First-principles data

half-Heusler ZrPdPb (space group #216), (100) surface by DFT (r2SCAN) -> surface formation energy 1.50 J/m2
PtSbI (space group P42/mmc), (001) surface by r2SCAN+rVV10 -> surface formation energy 0.46 J/m2